Simulation summary

crystal; space group; method; result
Si5Se5S; Cm; DFT-LDA; cell volume (Z = 2) 438.2 Å³
Ga4SnSe7; Pc; r2SCAN+rVV10; cell volume (Z = 2) 634.8 Å³
ordered Sc0.5In0.5N; P-4m2; rSCAN; "cell volume 60.02 Å³; number of atoms in the cell 4"
ZnHgAsI; P3m1; r2SCAN+D3(BJ); "cell volume 116.4 Å³; number of formula units Z 1"
Nb2VTiO8; Immm; DFT (PBE); cell volume (Z = 2) 270.2 Å³
ThP2S6; P42/m; r2SCAN+rVV10; "cell volume 471.2 Å³; number of formula units Z 2; volume per atom 26.18 Å³"
RbC8; Fddd; rev-vdW-DF2; "cell volume 961.9 Å³; number of formula units Z 8"
VCaOSe2; C2/m; r2SCAN meta-GGA; cell volume (Z = 4) 364.0 Å³